Computed values

## cubic antiperovskite Sr3GeO (space group Pm-3m)
r2SCAN+rVV10 results
E_f: -1.62 eV/atom

## potassium tetrasilicate wadeite, 300 K
r2SCAN results
median free path ℓ of the phonons that carry heat: 12 nm
v_median of heat-carrying phonons: 3.6 km/s
median phonon lifetime (heat-carrying modes): 4.1 ps

## FeIBr (space group P-1)
r2SCAN+U+rVV10 shifted to the HSE06 gap results
n (λ = 589 nm, E at 8° to a): 1.99
refractive index (589 nm, 23° from c): 2.05
n(589 nm, E nearly ⊥ ac): 2.08

## Ba3Hf2TiO9 (space group P-3m1), holes
HSE06 + spin-orbit coupling results
900 K Seebeck coefficient when doped to 1e+18 carriers per cubic centimeter: 848 uV/K
900 K Seebeck coefficient when doped to 1e+19 carriers per cubic centimeter: 650 uV/K
900 K Seebeck coefficient when doped to 1e+20 carriers per cubic centimeter: 452 uV/K
900 K Seebeck coefficient when doped to 1e+21 carriers per cubic centimeter: 254 uV/K